Simulation summary

[r2SCAN+rVV10 with HSE06 band edges] GePdS₃ (C2/m), Ge-site Al (Al_{Ge}), Δμ at the growth limit of lowest defect ΔHf: midgap formation energy = 0.60 eV
[r2SCAN+rVV10] AlGaAs₂ (100) [zincblende (110)] covered by InSe (0001) (P6₃/mmc): separation work = 0.20 J/m², d_min (film–substrate) = 3.45 Å, interface dipole Δ = 0.00 eV
[DFT (r2SCAN)] TiNbMoIr (F-43m): density of states at the Fermi level = 0.30 per eV per atom
[DFT (r2SCAN)] B₂GaIr₅Mg₂ (P4/mbm): shear elastic modulus = 120 GPa, modulus of elasticity in tension = 308 GPa, Poisson's coefficient ν = 0.28, crystallographic density Dx = 14.1 g/cc, incompressibility K = 236 GPa, elastic anisotropy index Aᵁ = 0.12
[r2SCAN+rVV10] β-O₈P₂Zn₃ (P2₁/c): B0 = 114 GPa
[DFT (r2SCAN)] IrMg₂Rh₂Zn₅ (P4/mbm): ħω_p (intraband, unscreened) = 4.14 eV, smallest principal Drude plasma energy ħω_p = 2.89 eV, lowest-energy plasmon = 14.96 eV, solar absorptance of an opaque sample = 47 %, visible transmittance T_vis at a film thickness of 10 nm = 31 %, hyperbolic spectral bandwidth Δ(ħω) = 0.00 eV
[DFT (r2SCAN)] tetragonal Mg₂O₄Ti, 600 K: median free path of the heat carriers = 40 nm, median speed of heat-carrying phonons = 4.9 km s⁻¹, median relaxation time of heat-carrying phonons = 6.9 ps
[rev-vdW-DF2] BaIn₂La₂S₇ (Pbam): E_f = -1.66 eV/atom
[DFT (r2SCAN)] CTaTi (I4₁md): magnetization M = 0.00 μB/atom
[r2SCAN with HSE06 band edges] AsGa, Ga-site Sn (Sn_{Ga}), Δμ at the growth limit of lowest defect ΔHf (remark: further charges may be stable): E_form at the VBM (q = +1) = -0.39 eV, E_form at the VBM (q = 0) = 0.96 eV, E_form at the VBM (q = -1) = 3.10 eV
[DFT (r2SCAN)] POF (P21): RI for light linearly polarised in the direction θ = 86° (from z), φ = 0° (from x) = 1.506, RI for light linearly polarised in the direction θ = 4° (from z), φ = 180° (from x) = 1.661, refractive index for light polarized along the b axis = 1.743
[DFT (r2SCAN)] GeLaZn₃ (Cmcm): ωp (E ∥ a) = 4.8 eV, plasma energy ħω_p in the b direction = 4.8 eV, plasma frequency ωp along c = 4.2 eV
[HSE06 + SOC] Zn2GeSiN4 (I-42m), electrons: thermopower at room temperature for a doping level of 1e+18 cm⁻³ = -332 μV/K, thermopower at room temperature for a doping level of 1e+19 cm⁻³ = -150 μV/K, thermopower at room temperature for a doping level of 1e+20 cm⁻³ = -41 μV/K
[DFT (r2SCAN)] CuLiPuSe₃ (Cmcm): conduction-band effective mass = 11.00 m_0
[DFT (r2SCAN)] PrPt5 (P6/mmm): B0 = 199 GPa
[r2SCAN+rVV10] C₃₃H₃₄BLiN₂O₆ (P1): crystallographic density Dx = 1.35 g/cc
[G0W0 with spin-orbit coupling] Al₂Bi₈CrO₃₆Si₉ (P1): calculated bandgap energy = 2.67 eV
[DFT (r2SCAN)] Ge₄HfV₄W₂Zr (I4mm) (remark: without LO-TO splitting): ω_max(Γ) = 325 cm-1
[DFT (r2SCAN)] LaCo6Si4 (P-6m2): NN Co–Si separation = 2.31 Å, NN La–Si separation = 2.97 Å
[r2SCAN + SOC] chalcopyrite CuInSe2 (I-42d), holes (remark: The undoped crystal's own electrons and holes change the coefficient by 10 μV/K or more up to 10¹⁹ per cm³ at 300 K, up to 10²⁰ at 600 K and up to 10²⁰ at 900 K, and the second set's often at heavier doping and lower temperature too. Those values, of which some even have their sign reversed, hang on the gap, and on giving electrons and holes the same relaxation time. r2SCAN can close a real gap): maximum PF/τ at room temperature with a Seebeck coefficient of at least 100 μV/K in magnitude = 14 ×10¹⁰ W/(m K² s)
[DFT (r2SCAN)] Bi₂Li₃PmS₆ (C2/m) (remark: 4f levels left out): convex hull distance ΔE_hull = 0.0 meV/atom, crystallographic density Dx = 4.95 g/cc, ΔEf with SOC = -1.204 eV/atom
[vdW-DF2] BeZnTe2 (Pmn21), -2.4% uniaxial strain along [001]: total energy per atom referenced to zero strain = 2.465 meV/atom, uniaxial tensile stress (negative in compression) = -1.146 GPa
[DFT (r2SCAN)] Cu₂ZnZr₂ (P4/mbm): orbital-resolved DOS at EF for Zr 4d (eV⁻¹ per Zr atom) = 1.45, orbital-resolved DOS at EF for Cu 3d (eV⁻¹ per Cu atom) = 0.15, orbital-resolved DOS at EF for Zn 3d (eV⁻¹ per Zn atom) = 0.014
[DFT (r2SCAN)] As₂YZr (R3̄m): C11 = 183 GPa, C12 = 51.3 GPa, C13 = 73.2 GPa, C33 = 164 GPa, C44 = 86.6 GPa, C14 = 29.6 GPa